Simulation summary

At the DFT-r2SCAN level, Ga on Zr's site next to Ta on Zr's site in monoclinic ZrO2 (P21/c) shows a binding energy of the complex for ($\mathrm{Ga_{Zr}}$–$\mathrm{Ta_{Zr}}$)$^{0}$ from $\mathrm{Ga_{Zr}}^{-}$ + $\mathrm{Ta_{Zr}}^{+}$ (positive = bound) of 0.36 eV and a binding energy of the complex for ($\mathrm{Ga_{Zr}}$–$\mathrm{Ta_{Zr}}$)$^{-}$ from $\mathrm{Ga_{Zr}}^{-}$ + $\mathrm{Ta_{Zr}}^{0}$ (positive = bound) of 0.15 eV.

According to PBE0, a Mg–Ba defect pair ($\mathrm{Mg_{Hf}}$–$\mathrm{Ba_{Hf}}$) in baddeleyite-type hafnia has a binding energy of the complex for ($\mathrm{Ba_{Hf}}$–$\mathrm{Mg_{Hf}}$)$^{4-}$ from $\mathrm{Ba_{Hf}}^{2-}$ + $\mathrm{Mg_{Hf}}^{2-}$ (positive = bound) of -0.30 eV.